First-principles data

Q: What does r²SCAN+U+rVV10 give for KHgMnBr6 (space group P-31c)?
A: The net magnetization is 0.4 Bohr magnetons per atom.

Task: estimate the HSE06 result for PtSiSb (space group Pbca).
Answer: calculated smallest direct gap 0.59 eV

Q: What does r²SCAN+rVV10 give for the (011) surface of OsBr4 (space group Pbca) (ending in Br over Br, OsBr3 and OsBr3)?
A: The Δz of surface Br (positive away from the slab center) is 0.04 Å.

Q: What does r²SCAN+rVV10 give for Ba3Ag2Zn2P4 (space group P-3m1) (remark: without LO-TO splitting)?
A: The ω_max(Γ) is 297 cm⁻¹.

Task: estimate the r²SCAN + spin-orbit coupling result for K2Hg3Br8 (space group C2/m).
Answer: electronic band gap at the r2SCAN+SOC level 2.64 eV

Task: estimate the r2SCAN result for H in an interstitial position in Ba2Pd5Au12 (space group R-3m).
Answer: Eb of one added H atom -0.06 eV, ΔV on adding one H atom 3.8 Å³ and change in total magnetic moment of the cell on adding one H atom 0.00 μ_B

Task: estimate the r²SCAN+rVV10 result for ZrSn2O4 (space group C2/m).
Answer: net magnetization 0.0 Bohr magnetons per atom

Q: What does r²SCAN+rVV10 give for YAlC (space group Cmcm)?
A: The average Bader charge of Y is 1.72 e, the average Bader charge of Al is 0.88 e and the average Bader charge of C is -2.60 e.

Task: estimate the r²SCAN+U result for Li5CrO4 (space group P2/m).
Answer: formation energy -2.1 eV/atom

Task: estimate the r²SCAN+U+rVV10 result for the (10-10) surface plane of CrBr3 (space group P63/mcm).
Answer: VBM depth below vacuum 7.0 eV

Task: estimate the r2SCAN result for Ba2Zn3Al4Sn (space group P-4m2).
Answer: density of states at the Fermi level 0.37 per eV per atom

Task: estimate the r²SCAN+rVV10 shifted to the HSE06 gap result for Rb3TeSe (space group P-6).
Answer: long-wavelength refractive index 1.96, electronic contribution to the dielectric constant 3.86, refractive index at a wavelength of 589 nm 2.08, long-wavelength refractive-index anisotropy 0.162, optical birefringence at 589 nm 0.201 and lowest photon energy with direct absorption coefficient α_dir ≥ 1 μm⁻¹ 3.26 eV